Within r2SCAN with HSE06 band edges, a Cl-for-O substitution (Cl$_{O}$) in orthorhombic O$_{20}$Sn$_{7}$Ti$_{3}$ (Cmmm) (8o, (x, y, z) = (0.2, 0, 0.3), allowed chemical potentials that most favor this defect) (remark: further charges may be stable) is found to have a ΔE$_{f}$(q = 0) with the Fermi energy at the VBM of 2.97 eV.
Within r2SCAN with HSE06 band edges, a P vacancy defect (Vac$_{P}$) in rhombohedral CdGaPS (R3m) (in the growth limit that most favours this defect) (remark: further charges may be stable) is found to have a ΔE$_{f}$(q = +3) with the Fermi energy at the VBM of 0.20 eV, a ΔE$_{f}$(q = +2) with the Fermi energy at the VBM of 1.05 eV, a ΔE$_{f}$(q = +1) with the Fermi energy at the VBM of 1.29 eV, a ΔE$_{f}$(q = 0) with the Fermi energy at the VBM of 2.52 eV, a ΔE$_{f}$(q = -1) with the Fermi energy at the VBM of 3.91 eV and a ΔE$_{f}$(q = -2) with the Fermi energy at the VBM of 5.77 eV.
An As-for-O substitution (As$_{O}$) in ferroelectric orthorhombic zirconium(IV) oxide (under growth conditions most conducive to the defect, on the 4a site at (0.13, 0.43, 0.36)) was studied in r2SCAN with HSE06 band edges (remark: further charges may be stable), where its ΔE$_{f}$(q = +3) with the Fermi energy at the VBM equals -3.38 eV, its ΔE$_{f}$(q = +2) with the Fermi energy at the VBM equals -0.65 eV, its ΔE$_{f}$(q = +1) with the Fermi energy at the VBM equals 1.81 eV, its ΔE$_{f}$(q = 0) with the Fermi energy at the VBM equals 4.95 eV and its ΔE$_{f}$(q = -1) with the Fermi energy at the VBM equals 8.19 eV.
A Eu-for-Pt substitution (Eu$_{Pt}$) in 1T-platinum disulphide (in the growth limit that most favours this defect) was studied in r2SCAN+rVV10 with HSE06 band edges (remark: further charges may be stable), where its ΔE$_{f}$(q = -2) with the Fermi energy at the VBM equals 3.89 eV.
A H interstitial defect (H$_{i}$) in beta-ruthenium tetraphosphide (P-1) (in the growth limit that most favours this defect) was studied in r2SCAN with HSE06 band edges, where its ΔE$_{f}$(q = +1) with the Fermi energy at the VBM equals 0.75 eV and its ΔE$_{f}$(q = -1) with the Fermi energy at the VBM equals 3.26 eV.
A F-for-O substitution (F$_{O}$) in ordoñezite (zinc antimonate) (Wyckoff site 8j, x = 0.3, y = 0.3, z = 0.33, optimal growth conditions for forming the defect) was studied in r2SCAN with HSE06 band edges (remark: further charges may be stable), where its ΔE$_{f}$(q = +1) with the Fermi energy at the VBM equals -2.04 eV and its ΔE$_{f}$(q = 0) with the Fermi energy at the VBM equals 0.70 eV.
Within r2SCAN with HSE06 band edges, Sr vacancy in SrCF (C2/m) (in the growth that favours it most) (remark: further charges may be stable) is found to have a ΔE$_{f}$(q = +1) with the Fermi energy at the VBM of 1.83 eV, a ΔE$_{f}$(q = 0) with the Fermi energy at the VBM of 4.04 eV, a ΔE$_{f}$(q = -1) with the Fermi energy at the VBM of 8.28 eV and a ΔE$_{f}$(q = -2) with the Fermi energy at the VBM of 11.73 eV.
Within r2SCAN+rVV10 with HSE06 band edges, Pr on Cs's site in Cs3Pr2PmS6 (C2/m) (site 2a at 0 0 0, in the growth that favours it most) (remark: further charges may be stable) is found to have a ΔE$_{f}$(q = +2) with the Fermi energy at the VBM of -3.10 eV and a ΔE$_{f}$(q = +1) with the Fermi energy at the VBM of -0.65 eV.
Within r2SCAN with HSE06 band edges, O vacancy in inverse spinel Zn2SnO4 (Imma) (site 8h at 0 0.02 0.23, in the growth that favours it most) (remark: further charges may be stable) is found to have a ΔE$_{f}$(q = +2) with the Fermi energy at the VBM of -2.58 eV, a ΔE$_{f}$(q = +1) with the Fermi energy at the VBM of -0.64 eV and a ΔE$_{f}$(q = 0) with the Fermi energy at the VBM of 1.42 eV.
Within r2SCAN+rVV10 with HSE06 band edges, a Te-for-Sb substitution (Te$_{Sb}$) in tetragonal AsOSbSr$_{4}$ (I4mm) (in the growth limit that most favours this defect) (remark: further charges may be stable) is found to have a ΔE$_{f}$(q = +1) with the Fermi energy at the VBM of -1.21 eV and a ΔE$_{f}$(q = 0) with the Fermi energy at the VBM of 0.52 eV.
An As interstitial (As$_{i}$) in cubic ordered InAs$_{0.875}$P$_{0.125}$ (F-43m) (in the growth limit that most favours this defect) was studied in r2SCAN+rVV10 with HSE06 band edges, where its ΔE$_{f}$(q = +3) with the Fermi energy at the VBM equals 2.13 eV, its ΔE$_{f}$(q = +2) with the Fermi energy at the VBM equals 2.12 eV, its ΔE$_{f}$(q = +1) with the Fermi energy at the VBM equals 2.25 eV, its ΔE$_{f}$(q = 0) with the Fermi energy at the VBM equals 2.66 eV and its ΔE$_{f}$(q = -1) with the Fermi energy at the VBM equals 3.60 eV.
Within r2SCAN with HSE06 band edges, interstitial La in LaRhO3 (Pnma) (in the growth that favours it most) (remark: further charges may be stable) is found to have a ΔE$_{f}$(q = +3) with the Fermi energy at the VBM of 4.83 eV.
Within r2SCAN with HSE06 band edges, an Ag-for-Cu substitution (Ag$_{Cu}$) in cubic Cu$_{3}$N (tricopper nitride) (Pm-3m) (in equilibrium with the competing phases the host would decompose into) is found to have a ΔE$_{f}$(q = 0) with the Fermi energy at the VBM of 0.79 eV.
Within r2SCAN+rVV10 with HSE06 band edges, a Se vacancy defect (Vac$_{Se}$) in monoclinic BaSe$_{4}$Sn$_{2}$Sr (P2/m) (2n site at (0.26, 0.5, 0.26), growth conditions most favorable to the defect) (remark: further charges may be stable; By its imaginary polar vibration the perfect crystal would distort at 0 K, and these numbers are for the undistorted form) is found to have a ΔE$_{f}$(q = +2) with the Fermi energy at the VBM of 0.26 eV, a ΔE$_{f}$(q = +1) with the Fermi energy at the VBM of 1.34 eV and a ΔE$_{f}$(q = 0) with the Fermi energy at the VBM of 2.25 eV.
Within r2SCAN with HSE06 band edges, a Sb-for-Te substitution (Sb$_{Te}$) in rhombohedral Ba$_{2}$O$_{6}$SrTe (R-3) (in the growth limit that most favours this defect) is found to have a ΔE$_{f}$(q = +1) with the Fermi energy at the VBM of 0.01 eV, a ΔE$_{f}$(q = 0) with the Fermi energy at the VBM of 0.55 eV and a ΔE$_{f}$(q = -1) with the Fermi energy at the VBM of 1.79 eV.
An O antisite on the F site (O$_{F}$) in monoclinic BaF$_{2}$O$_{5}$TeW (P2$_{1}$/c) (site 4e, (x, y, z) = (0.42, 0.03, 0.6), μ limit with the lowest defect E$_{form}$) was studied in r2SCAN with HSE06 band edges, where its ΔE$_{f}$(q = 0) with the Fermi energy at the VBM equals 1.56 eV and its ΔE$_{f}$(q = -1) with the Fermi energy at the VBM equals 2.92 eV.